Computed values

Calculations on Cd6SSe5 (P3m1) with r2SCAN yield a volume of the unit cell (12 atoms) of 339.2 Å³.
With r2SCAN, we obtain for FrCaH3 (Pm-3m) a cell volume (5 atoms) of 100.2 Å³ and a volume per atom of 20.04 Å³.
Calculations on Er3NiCu2Al3 (P-62m) with r2SCAN yield a unit cell volume (Z = 1) of 163.3 Å³.
Calculations on MgZn2Be2Te5 (No. 33) with r²SCAN+rVV10 yield a unit cell volume of 2129 Å³ and a number of atoms in the cell of 80.
With PET-OMat-S (machine-learned potential), we obtain for Fe9AlGa2 (No. 71) a volume of the conventional unit cell (24 atoms) of 284.0 Å³.
Calculations on zinc-blende CdTe (F-43m) with PBE+D3(BJ) yield a cell volume of 281.3 Å³ and a number of formula units Z of 4.
With r²SCAN+rVV10, we obtain for TlAgHgTe2 (No. 36) a cell volume V (20 atoms) of 627.8 Å³ and a volume per atom of 31.39 Å³.
With rVV10, we obtain for Fe2GeO4 (No. 227) a unit cell volume (Z = 8) of 612.6 Å³.
Calculations on TmPtSn (No. 189) with r2SCAN yield a unit-cell volume of 189.0 Å³ and a number of formula units Z of 3.
Calculations on MnCoO3 (No. 148) with PBE (remark: not the ground state) yield a unit cell volume (hexagonal axes) of 293.2 Å³ and a number of formula units Z of 6.
Calculations on PrPt2 (No. 227) with vdW-DF3-opt2 yield a unit cell volume (24 atoms) of 470.2 Å³.
With HSE12s, we obtain for MnSnAl (P42/mmc) (remark: doubtful) a volume of the unit cell of 132.6 Å³ and a number of formula units Z of 2.
Calculations on spinel Lu2MgSe4 with r2SCAN yield a cell volume V of 1503 Å³, a number of atoms in the cell of 56 and a volume per atom of 26.84 Å³.
Calculations on PbSnO2 (No. 51) with rev-vdW-DF2 yield a unit cell volume (8 atoms) of 154.9 Å³.
Calculations on Li6Si (No. 166) with HSE06 yield a cell volume (hexagonal axes, 21 atoms) of 346.7 Å³.
With PBE, we obtain for PrFeIrSi2 (P4/nmm) a cell volume (Z = 2) of 166.6 Å³.